Simulation summary

Within r²SCAN+rVV10, rhombohedral DyNaSe₂ (space group R3̄m) is found to have a S_vib(50 K) of 18.0 J/(mol K), a S_vib(100 K) of 57.2 J/(mol K), a S_vib(200 K) of 115.6 J/(mol K), a S_vib(298 K) of 153.2 J/(mol K), a S_vib(600 K) of 221.6 J/(mol K) and a S_vib(1000 K) of 272.4 J/(mol K).
Within r²SCAN+rVV10, monoclinic Ge₂SSe₃ (space group Cm) is found to have a S_vib(50 K) of 42.0 J/(mol K), a S_vib(100 K) of 92.4 J/(mol K), a S_vib(200 K) of 169.2 J/(mol K), a S_vib(298 K) of 222.0 J/(mol K), a S_vib(600 K) of 322.2 J/(mol K) and a S_vib(1000 K) of 397.8 J/(mol K).
As measured, Al2O3 (α, R-3c) has a standard entropy of 50.92 J/(mol K). Within DFT (r2SCAN), theta-Al₂O₃ is found to have a S_vib(50 K) of 1.0 J/(mol K), a S_vib(100 K) of 6.5 J/(mol K), a S_vib(200 K) of 29.5 J/(mol K), a S_vib(298 K) of 56.0 J/(mol K), a S_vib(600 K) of 123.0 J/(mol K) and a S_vib(1000 K) of 181.5 J/(mol K).
Within DFT (r2SCAN), monoclinic Cs₂F₅Lu (space group C2/m) is found to have a S_vib(50 K) of 52.0 J/(mol K), a S_vib(100 K) of 124.0 J/(mol K), a S_vib(200 K) of 228.0 J/(mol K), a S_vib(298 K) of 298.4 J/(mol K), a S_vib(600 K) of 431.2 J/(mol K) and a S_vib(1000 K) of 532.0 J/(mol K).
monoclinic CaS₆Sr₅ (space group C2/m) was studied in r²SCAN+rVV10, where its S_vib(50 K) equals 32 J/(mol K), its S_vib(100 K) equals 124 J/(mol K), its S_vib(200 K) equals 282 J/(mol K), its S_vib(298 K) equals 391 J/(mol K), its S_vib(600 K) equals 594 J/(mol K) and its S_vib(1000 K) equals 745 J/(mol K).
Experiment gives AlLiO4Si (β-eucryptite) a standard entropy of 104 J/(mol K) (298 K). γ-eucryptite (AlLiO₄Si) was studied in DFT (r2SCAN), where its S_vib(50 K) equals 3.5 J/(mol K), its S_vib(100 K) equals 17.5 J/(mol K), its S_vib(200 K) equals 56.7 J/(mol K), its S_vib(298 K) equals 94.5 J/(mol K), its S_vib(600 K) equals 186.9 J/(mol K) and its S_vib(1000 K) equals 268.1 J/(mol K).
monoclinic C₆Cs₂KN₆Rh (space group P2₁/c) was studied in DFT (r2SCAN), where its S_vib(50 K) equals 91 J/(mol K), its S_vib(100 K) equals 194 J/(mol K), its S_vib(200 K) equals 346 J/(mol K), its S_vib(298 K) equals 458 J/(mol K), its S_vib(600 K) equals 685 J/(mol K) and its S_vib(1000 K) equals 866 J/(mol K).
monoclinic Na₃PaS₆Sn₂ (space group C2/m) was studied in DFT (r2SCAN), where its S_vib(50 K) equals 60 J/(mol K), its S_vib(100 K) equals 167 J/(mol K), its S_vib(200 K) equals 332 J/(mol K), its S_vib(298 K) equals 443 J/(mol K), its S_vib(600 K) equals 647 J/(mol K) and its S_vib(1000 K) equals 798 J/(mol K).
orthorhombic FeGaO₅Sr₂ (space group Cmc2₁) was studied in r²SCAN+U, where its S_vib(50 K) equals 13.5 J/(mol K), its S_vib(100 K) equals 53.1 J/(mol K), its S_vib(200 K) equals 135.0 J/(mol K), its S_vib(298 K) equals 201.6 J/(mol K), its S_vib(600 K) equals 341.1 J/(mol K) and its S_vib(1000 K) equals 451.8 J/(mol K).
orthorhombic Ho₂PbS₄ (space group Pnma) was studied in DFT (r2SCAN), where its S_vib(50 K) equals 43.4 J/(mol K), its S_vib(100 K) equals 102.9 J/(mol K), its S_vib(200 K) equals 196.0 J/(mol K), its S_vib(298 K) equals 259.0 J/(mol K), its S_vib(600 K) equals 377.3 J/(mol K) and its S_vib(1000 K) equals 465.5 J/(mol K).
CuPt-ordered As₂GaIn (space group R3m) was studied in r²SCAN+rVV10, where its S_vib(50 K) equals 21.2 J/(mol K), its S_vib(100 K) equals 54.0 J/(mol K), its S_vib(200 K) equals 107.2 J/(mol K), its S_vib(298 K) equals 143.6 J/(mol K), its S_vib(600 K) equals 211.2 J/(mol K) and its S_vib(1000 K) equals 261.6 J/(mol K).
Within DFT (r2SCAN), orthorhombic CoCuPtS₄ (space group Imma) is found to have a S_vib(50 K) of 10.5 J/(mol K), a S_vib(100 K) of 41.3 J/(mol K), a S_vib(200 K) of 112.0 J/(mol K), a S_vib(298 K) of 168.7 J/(mol K), a S_vib(600 K) of 281.4 J/(mol K) and a S_vib(1000 K) of 368.9 J/(mol K).
Within DFT (r2SCAN), hexagonal CuS₇SiTb₃ (space group P6₃) is found to have a S_vib(50 K) of 35 J/(mol K), a S_vib(100 K) of 112 J/(mol K), a S_vib(200 K) of 250 J/(mol K), a S_vib(298 K) of 352 J/(mol K), a S_vib(600 K) of 547 J/(mol K) and a S_vib(1000 K) of 697 J/(mol K).
C8H16Ba2O14 (space group P-1) was studied in r²SCAN+rVV10, where its S_vib(50 K) equals 56 J/(mol K), its S_vib(100 K) equals 168 J/(mol K), its S_vib(200 K) equals 372 J/(mol K), its S_vib(298 K) equals 540 J/(mol K), its S_vib(600 K) equals 944 J/(mol K) and its S_vib(1000 K) equals 1320 J/(mol K).
Within DFT (r2SCAN), hexagonal BiPd (space group P6₃/mmc) is found to have a S_vib(50 K) of 18.6 J/(mol K), a S_vib(100 K) of 43.8 J/(mol K), a S_vib(200 K) of 75.4 J/(mol K), a S_vib(298 K) of 94.8 J/(mol K), a S_vib(600 K) of 129.2 J/(mol K) and a S_vib(1000 K) of 154.6 J/(mol K).
tetragonal Au₂O₄Zn (space group I4₁/amd) was studied in DFT (r2SCAN), where its S_vib(50 K) equals 20.3 J/(mol K), its S_vib(100 K) equals 56.0 J/(mol K), its S_vib(200 K) equals 117.6 J/(mol K), its S_vib(298 K) equals 167.3 J/(mol K), its S_vib(600 K) equals 272.3 J/(mol K) and its S_vib(1000 K) equals 357.7 J/(mol K).
formicaite (C₂H₂CaO₄) was studied in r²SCAN+rVV10, where its S_vib(50 K) equals 20.7 J/(mol K), its S_vib(100 K) equals 58.5 J/(mol K), its S_vib(200 K) equals 123.3 J/(mol K), its S_vib(298 K) equals 171.0 J/(mol K), its S_vib(600 K) equals 271.8 J/(mol K) and its S_vib(1000 K) equals 362.7 J/(mol K).
Within DFT (r2SCAN), Ni2MnGa (space group I4/mmm) is found to have a S_vib(50 K) of 6.4 J/(mol K), a S_vib(100 K) of 31.6 J/(mol K), a S_vib(200 K) of 81.2 J/(mol K), a S_vib(298 K) of 116.8 J/(mol K), a S_vib(600 K) of 183.6 J/(mol K) and a S_vib(1000 K) of 234.0 J/(mol K).
Within DFT (r2SCAN), monoclinic GdO₂ (space group C2/m) is found to have a S_vib(50 K) of 4.5 J/(mol K), a S_vib(100 K) of 17.1 J/(mol K), a S_vib(200 K) of 43.8 J/(mol K), a S_vib(298 K) of 66.0 J/(mol K), a S_vib(600 K) of 112.2 J/(mol K) and a S_vib(1000 K) of 149.1 J/(mol K).
potassium sodalite (Al₃ClK₄O₁₂Si₃) was studied in DFT (r2SCAN), where its S_vib(50 K) equals 37 J/(mol K), its S_vib(100 K) equals 129 J/(mol K), its S_vib(200 K) equals 306 J/(mol K), its S_vib(298 K) equals 451 J/(mol K), its S_vib(600 K) equals 773 J/(mol K) and its S_vib(1000 K) equals 1042 J/(mol K).
Within DFT (r2SCAN), orthorhombic CuHfRbSSe₂ (space group Cmcm) is found to have a S_vib(50 K) of 35.4 J/(mol K), a S_vib(100 K) of 93.0 J/(mol K), a S_vib(200 K) of 177.6 J/(mol K), a S_vib(298 K) of 233.4 J/(mol K), a S_vib(600 K) of 335.4 J/(mol K) and a S_vib(1000 K) of 411.0 J/(mol K).
trigonal Ag₂O₄ScY (space group P3̄m1) was studied in DFT (r2SCAN), where its S_vib(50 K) equals 29.6 J/(mol K), its S_vib(100 K) equals 72.0 J/(mol K), its S_vib(200 K) equals 147.2 J/(mol K), its S_vib(298 K) equals 207.2 J/(mol K), its S_vib(600 K) equals 332.8 J/(mol K) and its S_vib(1000 K) equals 431.2 J/(mol K).
orthorhombic AlBa₃HO₄ (space group Pnma) was studied in DFT (r2SCAN), where its S_vib(50 K) equals 26.1 J/(mol K), its S_vib(100 K) equals 79.2 J/(mol K), its S_vib(200 K) equals 164.7 J/(mol K), its S_vib(298 K) equals 229.5 J/(mol K), its S_vib(600 K) equals 365.4 J/(mol K) and its S_vib(1000 K) equals 474.3 J/(mol K).
orthorhombic K₃P₁₁ (space group Pbcn) was studied in r²SCAN+rVV10, where its S_vib(50 K) equals 59 J/(mol K), its S_vib(100 K) equals 144 J/(mol K), its S_vib(200 K) equals 293 J/(mol K), its S_vib(298 K) equals 406 J/(mol K), its S_vib(600 K) equals 631 J/(mol K) and its S_vib(1000 K) equals 806 J/(mol K).